{"compound": "La1 Mn1 O6 Sb1 Sr1", "space_group": "Pc, #7", "method": "r2SCAN+U", "stiffness matrix element C46 [GPa]": -0.2}
{"compound": "Nb3V(PO4)6", "space_group": "P1", "method": "r2SCAN+U", "stiffness matrix element C45 [GPa]": 0.2, "stiffness matrix element C46 [GPa]": -1.4, "stiffness matrix element C56 [GPa]": -7.9}